With DFT (r2SCAN), we obtain for the Ba-Mg-In-Sn compound BaMg2InSn [P4/nmm, No. 129] a L* value of 74, an a* coordinate in CIELAB color space of -3, a b* (CIELAB color) of -4 and a metric chroma C*_ab of 5.
With DFT (r2SCAN), we obtain for the hafnium copper germanide Hf2CuGe [P21/m, No. 11] a L* value of 72, an a* coordinate in CIELAB color space of -1, a b* (CIELAB color) of 10 and a metric chroma C*_ab of 11.
Calculations on the gold zirconium nitride AuZr4N3 [P63/mmc, No. 194] with DFT (r2SCAN) yield a L* value of 83, an a* coordinate in CIELAB color space of -2, a b* (CIELAB color) of 7 and a metric chroma C*_ab of 8.
With DFT (r2SCAN), we obtain for the Sr-Cu-Ag compound Sr6CuAg2 [C2/m, No. 12] a L* value of 87, an a* coordinate in CIELAB color space of -2, a b* (CIELAB color) of 16 and a metric chroma C*_ab of 16.
With DFT (r2SCAN), we obtain for the Fe-Cu-Al compound FeCuAl2 [Fm-3m, No. 225] a L* value of 81, an a* coordinate in CIELAB color space of 0.00, a b* (CIELAB color) of 11 and a metric chroma C*_ab of 11.
With DFT (r2SCAN), we obtain for the titanium ruthenium arsenide Ti6RuAs2 [P-62m, No. 189] a L* value of 78, an a* coordinate in CIELAB color space of 4, a b* (CIELAB color) of 5 and a metric chroma C*_ab of 7.
Calculations on NbWSeS3 [Pm, No. 6] with r²SCAN+rVV10 yield a L* value of 65, an a* coordinate in CIELAB color space of -2, a b* (CIELAB color) of -3 and a metric chroma C*_ab of 4.
Calculations on the Mg-Al compound Mg5Al2 [Ibam, No. 72] with DFT (r2SCAN) yield a L* value of 93, an a* coordinate in CIELAB color space of -1, a b* (CIELAB color) of -1 and a metric chroma C*_ab of 1.
Calculations on the Nb-Ru-Zn compound Nb6RuZn [Pm-3, No. 200] with DFT (r2SCAN) yield a L* value of 85, an a* coordinate in CIELAB color space of 1, a b* (CIELAB color) of 3 and a metric chroma C*_ab of 4.
Calculations on Tb2FeSi2 [C2/m] with DFT (r2SCAN) yield a L* value of 73, an a* coordinate in CIELAB color space of 1, a b* (CIELAB color) of 3 and a metric chroma C*_ab of 3.
With DFT (r2SCAN), we obtain for the Ba-Zn-Ga-Sn compound BaZn2GaSn [I4mm, No. 107] a L* value of 78, an a* coordinate in CIELAB color space of -2, a b* (CIELAB color) of -3 and a metric chroma C*_ab of 4.
Calculations on ScRuIrSi [F-43m] with DFT (r2SCAN) yield a L* value of 77, an a* coordinate in CIELAB color space of -5, a b* (CIELAB color) of 10 and a metric chroma C*_ab of 11.